Calculated properties

| Formula | Symmetry | Functional | Unit cell volume [Å³] | Number of formula units Z |
|---|---|---|---|---|
| HgTa2O6 | P42/mnm | HSE06 | 229.1 | 2 |
| HgGa2O4 | Pnma | r2SCAN | 332.6 | 4 |